First-principles data

We ran an optimally tuned hybrid (PBE-based, with a spin-orbit correction) on the strontium niobium oxide Sr3Nb2O8 (R-3m, no. 166) and found that its calculated excess of the least direct gap over the band gap, by the optimally tuned hybrid is 0.04 eV.